- Cr-Ni-Al compound CrNi$_6$Al in #123: r2SCAN meta-GGA reflectance (λ = 450 nm) 64 %, reflectance (λ = 550 nm) 69 %, reflectance (λ = 633 nm) 69 %, reflectance (λ = 650 nm) 69 %